DFT results

DFT-r2SCAN run on La7Pt2In2 (Imm2) finished: per-atom electron population of the occupied In(5s) states = 1.3, normalized first moment of the occupied In 5s projected density of states about E_F = -5.20 eV, per-atom electron population of the occupied In(5p) states = 2.1, normalized first moment of the occupied In 5p projected density of states about E_F = -1.14 eV